DFT results

Compound	Symmetry	Case	Theory	Longitudinal elastic modulus (AMSET input) [GPa]
wurtz-stannite Li2CdSnS4	-	-	strained cells' stresses (r²SCAN)	62
CdZn2O3	Cc	-	strained cells' stresses (r²SCAN)	174
BeSnAsP	Cc	-	strained cells' stresses (r²SCAN)	141
antiperovskite Mg3AsN	Pm-3m	-	strained cells' stresses (r²SCAN+rVV10)	206
K2HgSnSe4	I-42m	-	strained cells' stresses (r²SCAN+rVV10)	46
NaInBiSb3	Pnma	temperature: 600, bands: hse06, carriers: electrons, doping: 19	strained cells' stresses (r²SCAN)	36
GaGe2SbTe6	P312	-	strained cells' stresses (r²SCAN+rVV10)	45
BaAgScTe3	Cmcm	temperature: 600, bands: hse06, carriers: electrons, doping: 19	strained cells' stresses (r²SCAN)	68